First-principles data

α-TeO2 (P41212), +2.4% uniaxial strain along [100]
functional: r²SCAN+rVV10
calculated E_g: 3.4 eV
experiment: unstrained TeO2 (α, P41212): optical gap = 3.75 eV

Dy5Mo2O12 (C2)
functional: r²SCAN+U
elastic constant C44: 55.2 GPa
elastic constant C55: 82.0 GPa
elastic constant C66: 57.2 GPa
elastic constant C15: -3.3 GPa
elastic constant C25: -6.9 GPa
elastic constant C35: -1.5 GPa

V6IrGe (Pm-3)
functional: DFT (r2SCAN)
unit-cell parameter a: 4.748 Å
calculated density: 8.853 g/cm^3
average distance from each atom to its closest neighbor: 2.426 Å

YFeCo2 (R-3m)
functional: DFT (r2SCAN)
Fe–Co nearest-neighbor distance: 2.42 Å
Y–Co nearest-neighbor distance: 2.94 Å
Y–Fe nearest-neighbor distance: 2.96 Å